| Crystal | Symmetry | Theory | 3d orbital population per Ti atom (occupied states) | Band center ε_3d − E_VBM of occupied Ti states [eV] | 2p orbital population per B atom (occupied states) | Band center ε_2p − E_VBM of occupied B states [eV] | 2p orbital population per O atom (occupied states) | Band center ε_2p − E_VBM of occupied O states [eV] |
|---|---|---|---|---|---|---|---|---|
| RaTi(BO3)2 | R-3m | r²SCAN | 1.9 | -4.17 | 1.0 | -4.90 | 5.0 | -3.20 |